First-principles data

1. Y8Te in P-62m: r2SCAN meta-GGA magnetic moment per formula unit 0.00 μB
2. Fe2CoRh8 in C2/m: r2SCAN meta-GGA magnetic moment 0.00 μB per formula unit
3. Cu2Sb-type diiron arsenide: GGA-PBE total magnetic moment per formula unit 0.00 Bohr magnetons
4. Nb2O3I4 in C2/c: r2SCAN+D4 magnetic moment 0.00 μB/formula unit
5. YPdZn2 in Cmcm: r2SCAN meta-GGA net moment per formula unit 0.00 μB
6. MgInGaO4 in R3m: HSE06 hybrid DFT magnetic moment per formula unit 0.00 μB
7. Na3Rh4Ge4 in I-43m: r2SCAN meta-GGA magnetic moment per formula unit 0.00 μB
8. Y3RuO7 in C2221: r2SCAN meta-GGA total magnetic moment 0.00 μB/formula unit
9. NaIrSe2 in P-3m1: r2SCAN+rVV10 magnetic moment per formula unit 0.00 μB
10. NiIn4C2 in C2/m: r2SCAN meta-GGA net moment per formula unit 0.00 μB
11. Cu2Cd3P10 in R3m: r2SCAN meta-GGA net moment 0.00 μB/formula unit
12. Li2CaPb in Fm-3m: r2SCAN meta-GGA total spin moment 0.00 μB per formula unit
13. KLa2FeO6 in R-3: r2SCAN+rVV10 (remark: another spin order may be lower) total spin moment 3.0 μB per formula unit
14. Ru4Ge3Si in R3: r2SCAN meta-GGA magnetic moment per formula unit 0.00 μB
15. A15 Cr3Ga in Pm-3n: optB88-vdW total spin moment 0.00 μB per formula unit
16. CsNi20Sn4Te8 in Cmmm: r2SCAN+rVV10 (remark: the magnetic order is undecided) magnetic moment 1.88 μB per formula unit
17. Eu2MgF6 in P-3m1: r2SCAN meta-GGA magnetic moment per formula unit 14.00 μB
18. ScCrBC in P63mc: r2SCAN meta-GGA net moment 0.00 μB/formula unit
19. Na2NiO2 in Immm: r2SCAN+rVV10 magnetic moment per formula unit 0.00 μB
20. Fe2TiO5 in C2/c: r2SCAN+U total spin moment 0.00 μB per formula unit
21. SmCu4P2 in P42/mnm: r2SCAN meta-GGA (remark: 4f moments left out) net magnetic moment 0.00 μB/formula unit
22. Na2AgCr2O8 in P21/c: r2SCAN+U total spin moment 0.00 μB/formula unit
23. Gd2CN2O2 in P-3m1: LDA+U (remark: other calculations of this phase find no net moment) magnetic moment 14.0 μB/formula unit
24. Cr3B4 in Immm: r2SCAN meta-GGA magnetic moment per formula unit 0.00 μB